Formula & Space group & experiment & Functional & Result \\
\hline
KPb2Cl5 & P21/c & density = 4.63 g/cm³ (monoclinic) & r2SCAN+rVV10 & energy above hull (E_hull) 0.0 meV/atom; cohesive energy (E_coh) 3.40 eV per atom; ρ_calc 4.87 g cm⁻³; formation energy with SOC -1.608 eV per atom \\
CaReO₄I & #12 & - & r2SCAN+rVV10 & energy above hull (E_hull) 13 meV/atom; cohesive energy (E_coh) 5.38 eV per atom; ρ_calc 4.06 g cm⁻³; formation energy with SOC -2.068 eV per atom \\
Ag2PbTiF8 & P2/m & - & r²SCAN & energy above hull (E_hull) 53 meV/atom; cohesive energy (E_coh) 4.23 eV per atom; ρ_calc 5.74 g cm⁻³; formation energy with SOC -2.504 eV per atom \\
K3Zn2MnF9 & P4/mmm & - & r2SCAN+U & energy above hull (E_hull) 3 meV/atom; ρ_calc 3.81 g cm⁻³ \\
TlBr2 & I41/a & - & r2SCAN+rVV10 & energy above hull (E_hull) 5 meV/atom; cohesive energy (E_coh) 2.48 eV per atom; ρ_calc 5.73 g cm⁻³; formation energy with SOC -0.673 eV per atom \\
MgNiPdF6 & P42nm & - & r2SCAN+U & energy above hull (E_hull) 20 meV/atom; ρ_calc 4.66 g cm⁻³ \\
YCr₂S₄ & #74 & - & r²SCAN & energy above hull (E_hull) 54 meV/atom; cohesive energy (E_coh) 4.72 eV per atom; ρ_calc 3.73 g cm⁻³ \\
NbMoS₄ & #35 & - & r2SCAN+rVV10 & energy above hull (E_hull) 19 meV/atom; cohesive energy (E_coh) 5.27 eV per atom; ρ_calc 4.62 g cm⁻³ \\
cesium dimolybdate & #12 & - & r2SCAN+rVV10 & energy above hull (E_hull) 71 meV/atom; cohesive energy (E_coh) 5.26 eV per atom; ρ_calc 3.91 g cm⁻³ \\
RbSrPSe₄ & #11 & - & r2SCAN+rVV10 & energy above hull (E_hull) 0.0 meV/atom; cohesive energy (E_coh) 3.64 eV per atom; ρ_calc 4.08 g cm⁻³ \\
Ba₆RhAs₂Br₃ & #12 & - & r2SCAN+rVV10 & energy above hull (E_hull) 0.0 meV/atom; cohesive energy (E_coh) 4.12 eV per atom; ρ_calc 4.97 g cm⁻³ \\
CmVO₃ & #62 & - & r2SCAN+U & energy above hull (E_hull) 0.0 meV/atom; ρ_calc 9.72 g cm⁻³; net magnetic moment 5 μB per formula unit; formation energy with SOC -3.122 eV per atom \\
Na₃Pu₂SbTe₆ & #12 & - & r2SCAN+rVV10 & energy above hull (E_hull) 2 meV/atom; cohesive energy (E_coh) 3.47 eV per atom; ρ_calc 6.23 g cm⁻³ \\
ZnNiP₂O₇ & #14 & - & r2SCAN+U & energy above hull (E_hull) 0.0 meV/atom; ρ_calc 4.16 g cm⁻³ \\
C₁₆H₁₅N₃O₆ & #1 & - & r2SCAN+rVV10 & energy above hull (E_hull) 278 meV/atom; cohesive energy (E_coh) 5.01 eV per atom; ρ_calc 1.67 g cm⁻³ \\
Ba₂PdUO₆ & #12 & - & r²SCAN & energy above hull (E_hull) 34 meV/atom; cohesive energy (E_coh) 5.85 eV per atom; ρ_calc 7.33 g cm⁻³; formation energy with SOC -2.809 eV per atom \\
Ga₂SnGeS₆ & #43 & density = 3.651 g/cm³ (orthorhombic, calculated from X-ray cell) & r2SCAN+rVV10 & energy above hull (E_hull) 48 meV/atom; cohesive energy (E_coh) 3.80 eV per atom; ρ_calc 3.68 g cm⁻³; formation energy with SOC -0.590 eV per atom \\
C18H8F6N2 & P21/c & - & r2SCAN+rVV10 & energy above hull (E_hull) 329 meV/atom; cohesive energy (E_coh) 5.40 eV per atom; ρ_calc 1.72 g cm⁻³ \\
Rb4Y3USe8 & R-3m & - & r2SCAN+rVV10 & energy above hull (E_hull) 6 meV/atom; cohesive energy (E_coh) 4.68 eV per atom; ρ_calc 5.01 g cm⁻³; formation energy with SOC -1.924 eV per atom \\
Co3TeO8 & P2/c & - & r2SCAN+U+rVV10 & energy above hull (E_hull) 141 meV/atom; ρ_calc 5.67 g cm⁻³; formation energy with SOC -0.994 eV per atom \\
Mg₃Ni₅O₈ & #166 & - & r2SCAN+U & energy above hull (E_hull) 9 meV/atom; ρ_calc 5.56 g cm⁻³ \\
Li₂AgCaF₈ & #12 & - & r²SCAN & energy above hull (E_hull) 68 meV/atom; cohesive energy (E_coh) 3.74 eV per atom; ρ_calc 3.45 g cm⁻³ \\
Na₂HgZrSe₄ & #10 & - & r2SCAN+rVV10 & energy above hull (E_hull) 72 meV/atom; cohesive energy (E_coh) 3.62 eV per atom; ρ_calc 5.65 g cm⁻³; formation energy with SOC -1.148 eV per atom \\
KReF₈ & #129 & - & r²SCAN & energy above hull (E_hull) 0.0 meV/atom; cohesive energy (E_coh) 4.01 eV per atom; ρ_calc 4.72 g cm⁻³; formation energy with SOC -2.463 eV per atom \\
C₈H₈O₂ & #14 & - & r2SCAN+rVV10 & energy above hull (E_hull) 169 meV/atom; cohesive energy (E_coh) 5.04 eV per atom; ρ_calc 1.38 g cm⁻³ \\
K2SrCeO4 & P2/m & - & r²SCAN & energy above hull (E_hull) 0.0 meV/atom; cohesive energy (E_coh) 5.08 eV per atom; ρ_calc 4.36 g cm⁻³ \\
C₈H₁₂BrNO₃ & #1 & - & r2SCAN+rVV10 & energy above hull (E_hull) 326 meV/atom; cohesive energy (E_coh) 4.41 eV per atom; ρ_calc 1.79 g cm⁻³ \\
RbTlPdCl₄ & #47 & - & r2SCAN+rVV10 & energy above hull (E_hull) 12 meV/atom; cohesive energy (E_coh) 3.18 eV per atom; ρ_calc 4.18 g cm⁻³; formation energy with SOC -1.314 eV per atom \\
K₃Li₃As₂ & #166 & - & r2SCAN+rVV10 & energy above hull (E_hull) 37 meV/atom; cohesive energy (E_coh) 2.33 eV per atom; ρ_calc 2.14 g cm⁻³ \\
C₈H₁₈N₄O₅ & #5 & - & r2SCAN+rVV10 & energy above hull (E_hull) 245 meV/atom; cohesive energy (E_coh) 4.27 eV per atom; ρ_calc 1.50 g cm⁻³ \\
Cs₂Ga₂As₂O & #12 & - & r2SCAN+rVV10 & energy above hull (E_hull) 5 meV/atom; cohesive energy (E_coh) 3.39 eV per atom; ρ_calc 5.22 g cm⁻³ \\
TlAg2CrF8 & P2/m & - & r2SCAN+U & energy above hull (E_hull) 48 meV/atom; ρ_calc 5.66 g cm⁻³; formation energy with SOC -2.043 eV per atom \\